{"compound": "orthorhombic BFMg2O3", "space_group": "Pnma", "system": "F_O, 4c position, (x, y, z) = (0.03, 0.25, 0.86)", "method": "r2SCAN with HSE06 band edges", "zero phonon line (hole capture at charge -1) [eV]": 4.42, "relaxation energy (hole capture at charge -1) [eV]": 2.30, "mean phonon energy (hole capture at charge -1) [meV]": 98, "lower bound on the Huang Rhys factor (hole capture at charge -1)": 23.5, "classical barrier to nonradiative capture (hole capture at charge -1) [eV]": 0.49, "emission peak if radiative (hole capture at charge -1) [eV]": 2.13}
{"compound": "orthorhombic Ca2CuF6", "space_group": "Cmce", "system": "T = 300 K", "method": "DFT-r2SCAN", "lattice thermal conductivity (a) [W/(m K)]": 3.3, "lattice thermal conductivity (b) [W/(m K)]": 3.7, "lattice thermal conductivity (c) [W/(m K)]": 3.8}
{"compound": "monoclinic SbSe2Sn", "space_group": "P21/m", "method": "r2SCAN+rVV10", "remark": "has imaginary modes; without LO-TO splitting", "highest zone-center phonon [cm⁻¹]": 207}
{"compound": "tetragonal ClGdO", "space_group": "P4/nmm", "method": "DFT-HSE06", "computed least direct gap [eV]": 6.15}
{"compound": "orthorhombic AgLa2Ru", "space_group": "Amm2", "method": "DFT-r2SCAN", "absorption of a small sphere in water (400 to 700 nm) [μm²/μm³]": 17, "absorption of a small sphere in water (700 to 1350 nm) [μm²/μm³]": 5.1}
{"compound": "tetragonal GeMg2P4Sn", "space_group": "I-4", "method": "Boltzmann equation in r2SCAN", "share of the lattice thermal conductivity that is tunnelling between modes at 300 K by the Boltzmann equation in r2SCAN [%]": 1.00, "ratio of the best direction's lattice thermal conductivity to the worst's at 300 K by the Boltzmann equation in r2SCAN": 1.09, "lattice thermal conductivity in its worst direction at 300 K by the Boltzmann equation in r2SCAN [W/(m K)]": 17.55, "mean width of the phonons, as a share of their frequency, at 300 K by the Boltzmann equation in r2SCAN [%]": 0.70, "mean lattice thermal conductivity at 300 K by the Boltzmann equation in r2SCAN [W/(m K)]": 18.10}
{"compound": "monoclinic Mo3Ti", "space_group": "P21/m", "method": "DFT-r2SCAN", "electrons per atom (filled shells, Ti 3d)": 2.8, "band centre from the Fermi level (filled shells, Ti 3d) [eV]": -1.65, "electrons per atom (filled shells, Mo 4d)": 5.3, "band centre from the Fermi level (filled shells, Mo 4d) [eV]": -2.30}
{"compound": "orthorhombic Au3Sr2Zn", "space_group": "Fmmm", "method": "DFT-r2SCAN", "computed band gap [eV]": 0.00}
{"compound": "tetragonal Ga2S2Te", "space_group": "I41md", "system": "p-type carriers", "method": "r2SCAN with spin–orbit coupling", "highest power factor over relaxation time (300 K) [×10¹⁰ W/(m K² s)]": 15, "highest power factor over relaxation time (600 K) [×10¹⁰ W/(m K² s)]": 20, "highest power factor over relaxation time (900 K) [×10¹⁰ W/(m K² s)]": 23}
{"compound": "orthorhombic MoNi5Ti6", "space_group": "Immm", "method": "DFT-r2SCAN", "electrons per atom (filled shells, Ti 3d)": 2.9, "band centre from the Fermi level (filled shells, Ti 3d) [eV]": -2.24, "electrons per atom (filled shells, Mo 4d)": 5.7, "band centre from the Fermi level (filled shells, Mo 4d) [eV]": -2.15, "electrons per atom (filled shells, Ni 3d)": 8.8, "band centre from the Fermi level (filled shells, Ni 3d) [eV]": -2.59}
{"compound": "orthorhombic ClSe2U", "space_group": "Cmcm", "method": "r2SCAN+rVV10", "plasma frequency [eV]": 1.82, "rms Fermi velocity [×10⁵ m/s]": 3.10, "resistivity times mean free path [×10⁻¹⁶ Ω m²]": 49.3, "lowest plasma frequency [eV]": 0.07, "highest plasma frequency [eV]": 2.53, "resistivity times mean free path along best axis [×10⁻¹⁶ Ω m²]": 25.8}
{"compound": "hexagonal InN5Zr3", "space_group": "P63mc", "method": "DFT-r2SCAN", "formation energy [eV per atom]": -1.35}
{"compound": "ZnC2S2O6F6", "space_group": "R-3", "system": "electrons", "method": "HSE06 with spin–orbit coupling", "Seebeck coefficient at 300 K (doping 1e+18 per cm³) [μV/K]": -567, "Seebeck coefficient at 300 K (doping 1e+19 per cm³) [μV/K]": -369, "Seebeck coefficient at 300 K (doping 1e+20 per cm³) [μV/K]": -172, "Seebeck coefficient at 300 K (doping 1e+21 per cm³) [μV/K]": -43}
{"compound": "trigonal ErH6Ni5", "space_group": "P3m1", "method": "DFT-r2SCAN", "remark": "4f moments left out; the magnetic order is undecided", "magnetic moment [μB per atom]": 0.06}
{"compound": "hexagonal CdNi5", "space_group": "P-62m", "method": "MS-PBEl", "remark": "doubtful: it includes the strain energy of another functional's geometry", "formation energy [eV per atom]": 0.16}
{"compound": "orthorhombic Ba3F10Pa", "space_group": "Cmcm", "method": "DFT-r2SCAN", "electrons per atom (filled shells, Ba 5p)": 5.9, "band centre from the valence band top (filled shells, Ba 5p) [eV]": -13.72, "electrons per atom (filled shells, Pa 6d)": 1.1, "band centre from the valence band top (filled shells, Pa 6d) [eV]": -7.58, "electrons per atom (filled shells, Pa 5f)": 1.6, "band centre from the valence band top (filled shells, Pa 5f) [eV]": -2.63}
{"compound": "TiW2Sb", "space_group": "P42/mmc", "method": "DFT-HSE06", "volume [Å³ per atom]": 16.5}
{"compound": "Ca2FeReO6", "space_group": "P21/c", "system": "(010) surface, ending in half a plane of O over half a plane of O, Ca, O, FeRe, O, Ca, 2 O, 2 O and Ca", "method": "DFT-r2SCAN", "tensile surface stress averaged over directions [N/m]": 0.1}
{"compound": "tetragonal Ga2MgSe4", "space_group": "P-42m", "method": "DFT-PBEsol", "lowest optical phonon at the zone centre (negative if imaginary) [cm⁻¹]": 74.34}
{"compound": "TbErAg2S4", "space_group": "Cmm2", "method": "DFT-r2SCAN", "remark": "4f levels left out", "computed band gap [eV]": 1.63}
{"compound": "orthorhombic AgLaSeSrTe2", "space_group": "Cmcm", "method": "r2SCAN+SOC", "volume [Å³ per atom]": 31.0}
{"compound": "monolayer Bi2Se3 on Cu(111)", "method": "r2SCAN+rVV10", "unrelaxed work of separation [J/m²]": 1.06, "spacing [Å]": 2.24, "work function of the contact [eV]": 4.97, "change of vacuum level on adding the sheet [eV]": -0.338}
{"compound": "monoclinic NiPt3Si4", "space_group": "P21/m", "method": "DFT-r2SCAN", "phonon energy below which half of the resistivity at 77 K lies [meV]": 11}
{"compound": "triclinic BrI3MgZn", "space_group": "P1", "method": "HSE06+D3(BJ)", "remark": "doubtful", "hole mass (harmonic mean over directions) [m_e]": 1.056}